r2SCAN gives CoRu3 [C2/m] a unit cell volume of 102.1 Å³ and a number of atoms in the cell of 8.
HSE06 predicts that Nb2Cr3Mo4 [P-3m1] has a unit cell volume of 130.6 Å³, a number of atoms in the cell of 9 and a volume per atom of 14.52 Å³.
r2SCAN predicts that Y2PtAu [P4/mmm] (remark: doubtful: two programs disagree under PBEsol) has a unit cell volume (4 atoms) of 88.34 Å³.
r2SCAN predicts that TiPdAl [P6_3/mmc] has a unit cell volume (6 atoms) of 91.26 Å³ and a volume per atom of 15.21 Å³.
PBEsol predicts that W5V2 [I4/mmm] has a unit cell volume of 209.4 Å³ and a number of formula units Z of 2.
r²SCAN+rVV10 gives B2 ZrCu a unit cell volume of 34.14 Å³ and a number of atoms in the cell of 2.
r2SCAN predicts that ScZr4N5 [I4/m] has a unit cell volume of 238.2 Å³ and a number of atoms in the cell of 20.
r2SCAN predicts that Pt4NiCo5 [Cmmm] has a unit cell volume (20 atoms) of 256.9 Å³.
PBEsol predicts that Ba2PdPtH8 [C2/m] has a unit cell volume of 326.0 Å³ and a number of formula units Z of 2.
r²SCAN+rVV10 predicts that Sn2OS3 [P2_1/m] has a unit cell volume of 256.6 Å³, a number of atoms in the cell of 12 and a volume per atom of 21.38 Å³.
r2SCAN gives Zr4AlN3 [Pm-3m] a unit cell volume of 113.0 Å³, a number of formula units Z of 1 and a volume per atom of 14.13 Å³.
r2SCAN predicts that Mn8Ru [I4/mmm] has a unit cell volume of 250.0 Å³ and a number of formula units Z of 2.
r²SCAN+rVV10 gives LiLaBi [P6_3/mmc] a unit cell volume (Z = 2) of 162.0 Å³ and a volume per atom of 27.00 Å³.
AM05+SOC predicts that Rb2CaMgSb2 [P-4m2] has a unit cell volume (6 atoms) of 222.0 Å³.
HSEsol predicts that enargite-type Cu3SbS4 has a unit cell volume (16 atoms) of 303.5 Å³.
r2SCAN gives Ba2N (dibarium nitride) [R-3m] a unit cell volume (hexagonal axes, 9 atoms) of 320.2 Å³.
r2SCAN gives Be6B2O9 [P1] a unit cell volume (68 atoms) of 470.6 Å³.
r2SCAN predicts that Cu2SiS3 [Imm2] has a unit cell volume of 209.3 Å³ and a number of atoms in the cell of 12.
r²SCAN+rVV10 gives Y16Bi15Te17 [P-42m] a unit cell volume of 1416 Å³, a number of formula units Z of 1 and a volume per atom of 29.49 Å³.
PET-MAD-S 1.6 (machine-learned potential) predicts that TiIr3O8 [R-3] has a unit cell volume (hexagonal axes) of 349.0 Å³ and a number of atoms in the cell of 36.
LDA predicts that rock-salt tantalum monocarbide [Fm-3m] has a unit cell volume of 85.97 Å³, a number of formula units Z of 4 and a volume per atom of 10.75 Å³.
PET-OMAD-S (machine-learned potential) predicts that WSb2 [Pa-3] has a unit cell volume of 292.8 Å³, a number of atoms in the cell of 12 and a volume per atom of 24.40 Å³.
HISS predicts that Ga5N3As2 [R3m] has a unit cell volume (hexagonal axes, Z = 3) of 453.8 Å³ and a volume per atom of 15.13 Å³.
PBE+D3 predicts that hexagonal close-packed thallium metal has a unit cell volume of 59.12 Å³ and a number of atoms in the cell of 2.